Computed values

[r2SCAN+rVV10] Tl2PbCl8 in C2/m: electron effective mass m_e* at 7° from a = 0.39 m_0, electron effective mass along b = 0.66 m_0, electron effective mass at 7° from c* = 2.5 m_0